First-principles data

Task: estimate the HISS+SOC result for AgHg2InSe3S in Cm, No. 8.
Answer: electron effective mass 0.08 m_e